DFT results

Compound  Symmetry  Theory  Remark  Result
lithium tetrahydroberyllate  Pnma, orthorhombic  r²SCAN  -  magnetic moment per formula unit 0.00 μB
RhMn3Ag2  Amm2, orthorhombic  r²SCAN  not the ground state  net moment 13.02 μB per formula unit
MnNiP  P-62m, hexagonal  GGA-PBE  other calculations of this phase find no net moment  magnetic moment 2.35 μB/formula unit
HfTiNCl2  P3m1, trigonal  r2SCAN+rVV10  the magnetic order is undecided  magnetic moment per formula unit 0.00 μB
LaAg10Zn2  Fmmm, orthorhombic  r²SCAN  -  net magnetic moment 0.00 μB per formula unit
Co4Ni8Ga  C2/m  r²SCAN  -  magnetic moment 12.13 μB/formula unit
NaLiFeO3  Fdd2, orthorhombic  r2SCAN+U  the magnetic order is undecided  total spin moment per formula unit 1.00 μB
Na9Ga25N25  P3m1, trigonal  r²SCAN  the magnetic order is undecided  net moment per formula unit 0.47 μB
cubic germanium telluride  Fm-3m, cubic  r²SCAN  -  total spin moment 0.00 μB/formula unit
Y5CoBi2  Pnma  r2SCAN+rVV10  -  magnetic moment 0.3 μB per formula unit
Re3Ni  Pm-3m, cubic  GGA-PBEsol  -  total spin moment 0.00 μB per formula unit
Yb(OH)2Cl  P21/m, monoclinic  r2SCAN+rVV10  -  magnetic moment 0.00 μB/formula unit
Ti3Tc  Immm, orthorhombic  r²SCAN  -  total spin moment 0.00 μB per formula unit
WVS4  P-6m2, hexagonal  WC  another spin order may be lower  magnetic moment per formula unit 0.53 μB
LuCo4Ga  F-43m, cubic  PBEsol+SOC  another spin order may be lower  net magnetic moment 4.53 μB per formula unit
FePdNi2  P4/mmm, tetragonal  WC  -  magnetic moment 4.65 μB/formula unit
CoPd3  P63/mmc, hexagonal  r²SCAN  -  total spin moment 3.14 μB per formula unit
K3AgHgSb2  Pc, monoclinic  r²SCAN  -  total magnetic moment per formula unit 0.00 μB
lithium zinc vanadate  Cmcm, orthorhombic  r²SCAN  -  magnetic moment per formula unit 0.00 μB
NaLiAl3SbTe4  Imm2, orthorhombic  r2SCAN+rVV10  -  total spin moment 0.00 μB per formula unit
GaAl16As15S48  Cm, monoclinic  optB86b-vdW  -  net moment 0.00 μB per formula unit
AlCoPtNi  Pmmm, orthorhombic  GGA-PBE  another spin order may be lower  total spin moment per formula unit 1.72 μB
CdScCrO4  P-4m2  r²SCAN  -  net moment per formula unit 0.00 μB
chalcopyrite TlCuS2  -  r²SCAN  -  magnetic moment 0.00 μB/formula unit